{"compound": "NiRu2Te6", "space_group": "No. 147", "method": "r²SCAN", "magnetization M [μ_B/atom]": 0.00}
{"compound": "UPt5Al2", "space_group": "No. 139", "method": "r²SCAN", "magnetization M [μ_B/atom]": 0.32}
{"compound": "Tl2InCrCl6", "space_group": "No. 148", "method": "r2SCAN+U+rVV10", "magnetization M [μ_B/atom]": 0.00}
{"compound": "Ir12Co2Ni", "space_group": "No. 87", "system": "+1.6% biaxial strain in the (001) plane", "method": "rMS-RPBEl", "magnetization M [μ_B/atom]": 0.32}
{"compound": "Ti3CrCN", "space_group": "Amm2", "system": "spins parallel", "method": "GGA-PBEsol", "magnetization M [μ_B/atom]": 0.06}
{"compound": "sternbergite (AgFe2S3)", "space_group": "No. 64", "method": "r²SCAN", "magnetization M [μ_B/atom]": 0.00}
{"compound": "Mn3Al2Ge", "space_group": "Cmmm", "method": "r²SCAN", "magnetization M [μ_B/atom]": 0.00}
{"compound": "Ba2IrGa2", "space_group": "No. 166", "method": "r2SCAN+rVV10", "magnetization M [μ_B/atom]": 0.00}
{"compound": "SrMn2As2", "space_group": "No. 139", "method": "r2SCANh", "magnetization M [μ_B/atom]": 0.00}
{"compound": "Zr2FeZn", "space_group": "No. 123", "method": "r²SCAN", "magnetization M [μ_B/atom]": 0.09}
{"compound": "Mn2CrSbS6", "space_group": "No. 15", "method": "r2SCAN+U+rVV10", "remark": "the magnetic order is undecided", "magnetization M [μ_B/atom]": 0.30}
{"compound": "Zn3CoAl8O16", "space_group": "No. 115", "method": "r2SCAN+U", "magnetization M [μ_B/atom]": 0.00}
{"compound": "Y3Mn3Zn2N2", "space_group": "No. 166", "method": "HSE06", "magnetization M [μ_B/atom]": 1.18}
{"compound": "Li2MnCl4", "space_group": "No. 82", "system": "spins up-up-down", "method": "r²SCAN", "magnetization M [μ_B/atom]": 0.24}
{"compound": "Tl4TiS4", "space_group": "P-1", "method": "r2SCAN+rVV10", "magnetization M [μ_B/atom]": 0.00}
{"compound": "MnGeTe3", "space_group": "No. 12", "method": "r²SCAN", "magnetization M [μ_B/atom]": 0.80}
{"compound": "ThGeSe", "space_group": "I4/mmm", "method": "r²SCAN", "magnetization M [μ_B/atom]": 0.00}
{"compound": "CrNi5", "space_group": "No. 123", "method": "r²SCAN", "magnetization M [μ_B/atom]": 0.61}
{"compound": "stannite Cu2CdSiTe4", "space_group": "No. 121", "method": "HSE06", "magnetization M [μ_B/atom]": 0.00}
{"compound": "Y3IrO6", "space_group": "No. 148", "method": "r²SCAN", "magnetization M [μ_B/atom]": 0.00}
{"compound": "Ba2CrNbO6", "space_group": "No. 194", "method": "r2SCAN+U", "magnetization M [μ_B/atom]": 0.00}
{"compound": "MgMn5O9F", "space_group": "No. 1", "method": "r2SCAN+U", "magnetization M [μ_B/atom]": 0.62}
{"compound": "V4Rh5In", "space_group": "P4/mmm", "method": "r²SCAN", "magnetization M [μ_B/atom]": 0.00}
{"compound": "AgPdF5", "space_group": "Immm", "method": "r²SCAN", "magnetization M [μ_B/atom]": 0.05}